Formula & Symmetry & Case & Method & Paramagnetic DFT+DMFT gap [eV] & Largest long-lived local moment along one axis in paramagnetic DMFT [Bohr magnetons] & Largest DMFT instantaneous local moment m$_{inst}$ along the spin quantisation axis [Bohr magnetons] \\
\hline
NiBO$_{2}$ & I$\bar{4}$2d & double counting: following, bands: r2scan, kelvin: 600 & r2SCAN+DMFT at 600 K, paramagnetic & 4.0 & 0.96 & 1.02 \\